First-principles data

Compound  Space group  System  Method  Remark  Result
trigonal In2GaN3 (indium gallium nitride)  P3m1  -  PBE0  -  calculated E_gap 1.58 eV
orthorhombic RbAlF4 (rubidium aluminum fluoride)  Pmmn  -  r2SCAN  -  √⟨u_a²⟩ of Rb at 298 K 0.115 Å; root-mean-square displacement of rubidium atoms along b at 298 K 0.114 Å; root-mean-square displacement of rubidium along the c axis at 298 K 0.151 Å; √⟨u_a²⟩ of Al at 298 K 0.072 Å; root-mean-square displacement of aluminum atoms along b at 298 K 0.071 Å; root-mean-square displacement of aluminum along the c axis at 298 K 0.083 Å
orthorhombic SrGeOS2  P212121  -  r2SCAN  -  static dielectric constant κ 9.3
monoclinic ZnB2F8  C2/m  -  r2SCAN+rVV10  -  calculated E_gap 7.23 eV
cubic Cs2CuRhF6 (cesium copper rhodium fluoride)  Fm-3m  -  HSE06  -  calculated E_gap 2.50 eV
trigonal B3As2Sb  P3m1  under biaxial strain of -1.5% in the (10-10) plane  B3PW91  -  calculated E_gap 1.69 eV
orthorhombic Ba3MoTcO7 (barium molybdenum technetium oxide)  Cmcm  -  r2SCAN  the magnetic order is undecided  net magnetization 0.08 μB per atom
monoclinic intermetallic Pd8Cu2Bi  C2/m  -  r2SCAN  -  reflectivity for light of wavelength 450 nm 57 %; reflectivity for light of wavelength 550 nm 61 %; reflectivity for light of wavelength 633 nm 64 %; reflectivity for light of wavelength 650 nm 64 %